Computed values

| Compound | Symmetry | Functional | Remark | Result |
|---|---|---|---|---|
| Ba5Tl2In3Sn | No. 187 | r²SCAN | - | net moment 0.00 μB/formula unit |
| FeNiC2O6 | No. 148 | r²SCAN | another spin order may be lower | total magnetic moment per formula unit 6.0 μB |
| LaTiAl2O6 | P4/mmm | GGA-PBE | another spin order may be lower | net magnetic moment 1.0 μB per formula unit |
| Ba8LaZn3Ta6O27 | No. 162 | r²SCAN | - | net magnetisation per formula unit 0.00 μ_B |
| hexagonal YGaO3 | No. 185 | r²SCAN | - | magnetic moment 0.00 μB per formula unit |
| Gd3GaO | No. 221 | r²SCAN | not the ground state | net magnetic moment 22.39 μB per formula unit |
| Cu3Au-type PtNi3 | - | TPSS | - | net magnetic moment 2.48 μB per formula unit |
| TiSiP | No. 129 | r²SCAN | - | magnetic moment 0.00 μB per formula unit |
| LuMn2B2 | No. 139 | r²SCAN | - | net magnetic moment 0.00 μB per formula unit |
| CsReO4 | I41/a | GGA-PBE | - | net magnetic moment 0.00 μB/formula unit |
| YMnCuSb2 | No. 119 | WC | not the ground state | magnetic moment per formula unit 3.28 μB |
| AgF2 | No. 36 | r²SCAN | the magnetic order is undecided | net magnetic moment 1.00 μB per formula unit |
| Rh2MnSi | No. 225 | r2SCAN+rVV10 | - | magnetic moment 5.0 μB per formula unit |
| BiFeB2O6 | No. 148 | PBEsol+SOC | not the ground state | net moment 4.99 μB/formula unit |
| half-Heusler LiGaSn | F-43m | r2SCAN+rVV10 | - | net magnetisation per formula unit 0.00 μ_B |
| CaBi15Ti12O48 | No. 1 | r²SCAN | - | net magnetic moment 1.00 μB/formula unit |